Stillinger-Weber (force field) predicts that ordered CdS0.6Se0.4 (R3m) has a cell volume (hexagonal axes, 30 atoms) of 778.4 Å³ and a volume per atom of 25.95 Å³.
r2SCAN meta-GGA gives In2Ga3AlAs6 (indium gallium aluminum arsenide) (C222) a unit-cell volume (24 atoms) of 590.0 Å³ and a volume per atom of 24.58 Å³.
r2SCAN+rVV10 predicts that Sr6HfSe8 (Fm-3m) has a volume of the conventional unit cell (60 atoms) of 1868 Å³.
r2SCAN meta-GGA predicts that monoclinic Li2ZrO3 (C2/c) has a unit cell volume (24 atoms) of 242.6 Å³.